DFT results

Compound  Symmetry  Method  Shear modulus [GPa]  Young's modulus [GPa]  Poisson ratio  Density [g/cm³]  Hydrostatic bulk modulus [GPa]  Universal anisotropy index
orthorhombic AgAu5  Cmmm  DFT-r2SCAN  22.0  62.7  0.43  17.3  145  1.1
hexagonal Ba4SrIn5Sn  P-6m2  DFT-r2SCAN  16.8  42.6  0.27  5.66  30.7  0.13